Simulation summary

At the PET-OMAD-S (machine-learned potential) level, Al2SiTe (space group I-42d, No. 122) shows a bulk modulus of 54 GPa.

According to HSE06, CsTl2F3 (space group Pmc21, No. 26) has a calculated least direct gap of 3.31 eV, a calculated band gap with spin-orbit coupling of 3.13 eV and a calculated least direct gap with spin-orbit coupling of 3.21 eV.

According to HSE06+D3, Pb3Bi2Te2Se4 (space group R-3m, No. 166) has a calculated band gap of 0.5 eV.

At the HSE06 with spin–orbit coupling level, holes in ordered Mg0.5Zn0.5Se (space group Pna21, No. 33) shows a Seebeck coefficient at 600 K (doping 1e+18 per cm³) of 637 μV/K, a Seebeck coefficient at 600 K (doping 1e+19 per cm³) of 439 μV/K, a Seebeck coefficient at 600 K (doping 1e+20 per cm³) of 246 μV/K and a Seebeck coefficient at 600 K (doping 1e+21 per cm³) of 89 μV/K.